Sc3Cu2Ga3 (space group Cmcm) / r²SCAN / unscreened Drude plasma energy 3.27 eV / minimum unscreened plasma energy over polarizations 2.70 eV / ħω of the lowest plasmon 14.17 eV / plasmonic quality factor −ε$_{1}$/ε$_{2}$ at 633 nm 0.24 / solar absorptance of an opaque sample 43 % / daylight transmittance of a 10 nm film 35 %
P$_{2}$RuSc$_{6}$ (space group P$\bar{6}$2m) / r²SCAN / unscreened Drude plasma energy 1.91 eV / minimum unscreened plasma energy over polarizations 1.65 eV / ħω of the lowest plasmon 15.85 eV / plasmonic quality factor −ε$_{1}$/ε$_{2}$ at 633 nm 0.02 / solar absorptance of an opaque sample 50 % / daylight transmittance of a 10 nm film 40 %
ditantalum boride (Ta$_{2}$B) (space group I4/mcm) / r²SCAN / unscreened Drude plasma energy 4.66 eV / minimum unscreened plasma energy over polarizations 3.71 eV / ħω of the lowest plasmon 22.72 eV / solar absorptance of an opaque sample 44 % / daylight transmittance of a 10 nm film 21 % / spectral extent of optical hyperbolicity 0.00 eV
As$_{3}$Ca$_{2}$Rh$_{4}$Zr (space group P$\bar{4}$m2) / r²SCAN / unscreened Drude plasma energy 2.66 eV / minimum unscreened plasma energy over polarizations 2.40 eV / ħω of the lowest plasmon 16.38 eV / solar absorptance of an opaque sample 51 % / daylight transmittance of a 10 nm film 29 % / spectral extent of optical hyperbolicity 0.00 eV
LaPt4Si12 (space group Im-3) / r²SCAN / unscreened Drude plasma energy 3.92 eV / ħω of the lowest plasmon 17.49 eV / solar absorptance of an opaque sample 41 % / daylight transmittance of a 10 nm film 30 % / average interband dielectric loss factor ε″ over the 800–2500 nm band 46
LaLuNi2Al4 (space group Amm2) / r²SCAN / unscreened Drude plasma energy 3.59 eV / minimum unscreened plasma energy over polarizations 2.81 eV / ħω of the lowest plasmon 14.38 eV / solar absorptance of an opaque sample 43 % / daylight transmittance of a 10 nm film 22 % / spectral extent of optical hyperbolicity 0.00 eV
La$_{2}$MgSn (space group P4/mmm) / r²SCAN / unscreened Drude plasma energy 3.06 eV / minimum unscreened plasma energy over polarizations 2.84 eV / ħω of the lowest plasmon 11.71 eV / plasmonic quality factor −ε$_{1}$/ε$_{2}$ at 633 nm 0.09 / solar absorptance of an opaque sample 43 % / daylight transmittance of a 10 nm film 26 %
Mo$_{6}$RbSe$_{7}$ (space group R$\bar{3}$) / r²SCAN / unscreened Drude plasma energy 0.90 eV / minimum unscreened plasma energy over polarizations 0.34 eV / ħω of the lowest plasmon 16.83 eV / solar absorptance of an opaque sample 65 % / daylight transmittance of a 10 nm film 38 % / spectral extent of optical hyperbolicity 0.00 eV
CaLa3Al8 (space group P3m1) / r²SCAN / unscreened Drude plasma energy 3.02 eV / ħω of the lowest plasmon 13.08 eV / plasmonic quality factor −ε$_{1}$/ε$_{2}$ at 633 nm 0.15 / solar absorptance of an opaque sample 36 % / daylight transmittance of a 10 nm film 16 % / spectral extent of optical hyperbolicity 0.00 eV
As$_{2}$NiTa (space group P$\bar{3}$m1) / r²SCAN / unscreened Drude plasma energy 5.12 eV / minimum unscreened plasma energy over polarizations 4.80 eV / ħω of the lowest plasmon 21.33 eV / solar absorptance of an opaque sample 43 % / daylight transmittance of a 10 nm film 22 % / spectral extent of optical hyperbolicity 0.00 eV
AlIrZr (space group Pnma) / r²SCAN / unscreened Drude plasma energy 3.55 eV / minimum unscreened plasma energy over polarizations 2.88 eV / ħω of the lowest plasmon 18.51 eV / solar absorptance of an opaque sample 43 % / daylight transmittance of a 10 nm film 24 % / spectral extent of optical hyperbolicity 0.00 eV
Rh7Ir2 (space group P-31m) / r²SCAN / unscreened Drude plasma energy 8.11 eV / minimum unscreened plasma energy over polarizations 8.01 eV / ħω of the lowest plasmon 9.01 eV / plasmonic quality factor −ε$_{1}$/ε$_{2}$ at 633 nm 1.0 / solar absorptance of an opaque sample 17 % / daylight transmittance of a 10 nm film 9 %
Br$_{3}$FK$_{9}$O$_{2}$ (space group P$\bar{3}$m1) / r2SCAN+rVV10 / unscreened Drude plasma energy 1.99 eV / minimum unscreened plasma energy over polarizations 1.76 eV / ħω of the lowest plasmon 1.19 eV / onset of interband transitions 1.48 eV / energy width of the transparent range above the plasmon 0.29 eV / solar absorptance of an opaque sample 79 %
CaGaIr (space group Pnma) / r²SCAN / unscreened Drude plasma energy 3.90 eV / minimum unscreened plasma energy over polarizations 3.16 eV / ħω of the lowest plasmon 14.02 eV / solar absorptance of an opaque sample 42 % / daylight transmittance of a 10 nm film 21 % / spectral extent of optical hyperbolicity 0.00 eV
As$_{7}$Mg$_{6}$Ni$_{16}$ (space group Fm$\bar{3}$m) / r²SCAN / unscreened Drude plasma energy 3.43 eV / solar absorptance of an opaque sample 41 % / daylight transmittance of a 10 nm film 28 % / average interband dielectric loss factor ε″ over the 800–2500 nm band 39
LiNi$_{3}$Si (space group Cmcm) / r²SCAN / unscreened Drude plasma energy 4.61 eV / minimum unscreened plasma energy over polarizations 4.37 eV / ħω of the lowest plasmon 18.71 eV / plasmonic quality factor −ε$_{1}$/ε$_{2}$ at 633 nm 0.32 / solar absorptance of an opaque sample 38 % / daylight transmittance of a 10 nm film 31 %